Calculated properties

## tetragonal NbRuCoAl [P4mm], ε_biax = -2.4% in the (001) plane, all other strains zero
GGA-PBEsol results
frequency of the lowest Γ-point optical mode (negative values denote imaginary frequencies): 178.8 cm⁻¹

## tetragonal CaMn2PAs [I4mm]
MACE-MPA-0 (machine-learned potential) results
remark: doubtful: it relaxed to a cell whose proportions differ from the given one's by over 8%
frequency of the lowest Γ-point optical mode (negative values denote imaginary frequencies): 143.2 cm⁻¹

## cubic K2Te (potassium telluride) [Fm-3m], uniaxial strain ∥ [001]: -1%
GGA-PBEsol results
frequency of the lowest Γ-point optical mode (negative values denote imaginary frequencies): 106.7 cm⁻¹

## tetragonal TiIrAl [I4mm]
r²SCAN results
frequency of the lowest Γ-point optical mode (negative values denote imaginary frequencies): 181.9 cm⁻¹

## orthorhombic TaNb2Ru9 [Cmmm]
PET-OMat-S (machine-learned potential) results
frequency of the lowest Γ-point optical mode (negative values denote imaginary frequencies): 72.60 cm⁻¹

## CuGeO2 [P4/nmm]
LDA results
frequency of the lowest Γ-point optical mode (negative values denote imaginary frequencies): -106.0 cm⁻¹

## cubic strontium hafnate [Pm-3m], under 4 GPa
rSCAN results
frequency of the lowest Γ-point optical mode (negative values denote imaginary frequencies): 54.66 cm⁻¹

## hexagonal ordered Ta0.5Nb0.5N [P-6m2]
GGA-PBEsol results
frequency of the lowest Γ-point optical mode (negative values denote imaginary frequencies): 183.4 cm⁻¹

## hcp magnesium metal [P63/mmc], +0.5% (0001) biaxial strain
PBE+D3 results
frequency of the lowest Γ-point optical mode (negative values denote imaginary frequencies): 125.7 cm⁻¹

## cubic Mo3Ni [Pm-3m]
GGA-PBEsol results
frequency of the lowest Γ-point optical mode (negative values denote imaginary frequencies): 190.2 cm⁻¹

## trigonal Ga3P2As [P3m1], under 6 GPa
GGA-PBEsol results
frequency of the lowest Γ-point optical mode (negative values denote imaginary frequencies): 55.28 cm⁻¹
average electronic part of the relative permittivity: 10.94
n∞ (orientational average): 3.308

## tetragonal TaRuRhTi [P4mm]
PET-OMat-S (machine-learned potential) results
frequency of the lowest Γ-point optical mode (negative values denote imaginary frequencies): 93.24 cm⁻¹

## tetragonal HfMoTi2N4 [P4mm]
SevenNet-0 (machine-learned potential) results
frequency of the lowest Γ-point optical mode (negative values denote imaginary frequencies): 48.93 cm⁻¹

## hcp potassium metal [P63/mmc]
PET-OMAD-S (machine-learned potential) results
frequency of the lowest Γ-point optical mode (negative values denote imaginary frequencies): 30.66 cm⁻¹

## NaNO2 [Imm2], +1.6% uniaxial strain along [001], other dimensions held
MACE-MPA-0+D3(BJ) (machine-learned potential) results
frequency of the lowest Γ-point optical mode (negative values denote imaginary frequencies): 133.3 cm⁻¹

## NaNCO [R3m], +1.5% biaxial strain in the (0001) plane
GGA-PBEsol results
frequency of the lowest Γ-point optical mode (negative values denote imaginary frequencies): 113.6 cm⁻¹